Simulation summary

Within r²SCAN+rVV10, Li2Ga3AlAs2Te4 (Cm) is found to have a crystallographic density D_x of 4.86 g/cc, a formation energy with respect to competing phases of 112 meV per atom and an atomization energy per atom of 3.23 eV per atom.